Simulation summary

DFT (r2SCAN) predicts that Ra2(NO3)(OH)3 (P-62m) has a volume of the conventional unit cell (Z = 1) of 172.7 Å³ and a volume per atom of 14.39 Å³.

OFR2 gives HgCdSBr (Cmmm) a volume of the conventional unit cell (32 atoms) of 854.4 Å³ and a volume per atom of 26.70 Å³.